crystal, symmetry, case, theory, remark, result
ZnAlAsS, R3m, S vacancy, r2SCAN with HSE06 band edges, further charges may be stable, FWHM at 300 K of the luminescence from electron capture by a centre of charge +2 0.45 eV
ZrO2, Pca21, "O vacancy, site 4a at 0.13 0.43 0.36", DD-RSH-CAM, further charges may be stable, emission FWHM at 300 K for hole capture in charge state +1 0.66 eV
rock-salt SrS, Fm-3m, Cr on Sr's site, r2SCAN+rVV10 with HSE06 band edges, -, FWHM at 300 K of the luminescence from electron capture by a centre of charge +1 0.54 eV
SrSeO3, P21/m, "F on O's site, site 2e at 0.83 0.25 0.89", r2SCAN with HSE06 band edges, -, emission FWHM at 300 K for hole capture in charge state 0 0.77 eV
BaLa2In2O7, P42/mnm, "O vacancy (V_O), 8j site at (0.31, 0.31, 0.29)", r2SCAN with HSE06 band edges, further charges may be stable, emission FWHM at 300 K for hole capture in charge state +1 0.55 eV
Y2Mo4O15, P21/c, "Nb on the Mo site (Nb_Mo), at (0.12, 0.1, 0.16) on a 4e lattice site", r2SCAN with HSE06 band edges, further charges may be stable, FWHM at 300 K of the luminescence from electron capture by a centre of charge 0 0.73 eV
wurtzite ZnO, P63mc, As on O's site, hybrid DFT (HSE06), further charges may be stable, emission FWHM at 300 K for hole capture in charge state -1 0.46 eV
BaTa2O6, P-31m, Ti on Ta's site, r2SCAN with HSE06 band edges, further charges may be stable, FWHM at 300 K of the luminescence from electron capture by a centre of charge 0 0.80 eV
Dy(IO3)3, P21/c, "S on the O site (S_O), at (0.37, 0.66, 0.05) on a 4e lattice site", r2SCAN with HSE06 band edges, further charges may be stable, FWHM at 300 K of the luminescence from electron capture by a centre of charge +4 0.56 eV
α-Si3N4, P31c, "P on Si's site, site 6c at 0.09 0.83 0.29", r2SCAN with HSE06 band edges, further charges may be stable, emission FWHM at 300 K for hole capture in charge state -1 0.93 eV
MgSO4, Pnma, "C on O's site, site 8d at 0.12 0.07 0.34", r2SCAN with HSE06 band edges, -, FWHM at 300 K of the luminescence from electron capture by a centre of charge +1 0.91 eV
Cu2CdGeSe3S, Cm, Ge vacancy (V_Ge), r2SCAN with HSE06 band edges, -, FWHM at 300 K of the luminescence from electron capture by a centre of charge +2 0.25 eV
PbAs2O6, P-31m, Mo on the As site (Mo_As), r2SCAN with HSE06 band edges, -, FWHM at 300 K of the luminescence from electron capture by a centre of charge +1 0.57 eV
ordered CdTe0.25Se0.75, P-43m, Se self-interstitial (Se_i), hybrid DFT (HSE06), -, FWHM at 300 K of the luminescence from electron capture by a centre of charge +1 0.32 eV
Lu2Ti4O11, C2/c, "Cr on the Ti site (Cr_Ti), 8f site, fractional coordinates 0.11, 0.02, 0.82", r2SCAN with HSE06 band edges, further charges may be stable, FWHM at 300 K of the luminescence from electron capture by a centre of charge +1 0.69 eV
chalcostibite CuSbS2, -, Te on the Sb site (Te_Sb), r2SCAN+rVV10 with HSE06 band edges, further charges may be stable, emission FWHM at 300 K for hole capture in charge state -1 0.27 eV